DFT results

| formula | space group | functional | remark | net magnetic moment [μB/formula unit] |
|---|---|---|---|---|
| TaW2N5 | Pca21 | r²SCAN | - | 0.00 |
| Cu2ZnMn2Se4 | Fmm2 | r²SCAN | - | 0.00 |
| MgFe2SnO6 | R3 | r2SCAN+U | - | 0.00 |
| gamma′-U2Mo | - | GGA-PBE | - | 0.00 |
| CaAg2Si2 | I4/mmm | r²SCAN | - | 0.00 |
| NiCo3O4 | Pmn21 | r2SCAN+U | - | 1.00 |
| Li7Sr8Mg2MnGa8Al14N31 | P1 | r²SCAN | the magnetic order is undecided | 5.00 |
| Fe6Co5Ni | P-3m1 | GGA-PBEsol | another spin order may be lower | 25.65 |
| FeCoPd | I4mm | GGA-PBE | another spin order may be lower | 4.88 |
| Mn2IrNi | C2/m | GGA-PBE | - | 0.00 |
| MnAu | Pm-3m | LAK | not the ground state | 4.37 |
| GaNbMoO7 | Pc | r2SCAN+rVV10 | - | 0.00 |
| SrRhGe3 | P4/nmm | r²SCAN | the magnetic order is undecided | 0.00 |
| CsCl-type YbPd | - | r2SCAN+rVV10 | the magnetic order is undecided | 0.00 |
| Rb3AuGe4 | Pmmn | r²SCAN | - | 0.00 |
| Zr2TiRu3As3 | Amm2 | r²SCAN | - | 0.00 |
| La3Fe5O12 | Ia-3d | r2SCAN+U | - | 5.0 |
| Li2BaGa3 | Cmcm | r²SCAN | - | 0.00 |
| TaRhCu | Pnma | r²SCAN | - | 0.00 |
| Rb2AgNiF6 | Fm-3m | HSE | - | 1.0 |
| NaMnSb | P4/nmm | r²SCAN | - | 0.00 |
| ScPt2Ge | P63/mmc | r²SCAN | - | 0.00 |
| Ti2Mo2Tc2Al | R-3m | r²SCAN | - | 0.00 |
| perovskite EuTiO3 | Pm-3m | HSE | other calculations of this phase find no net moment | 7.00 |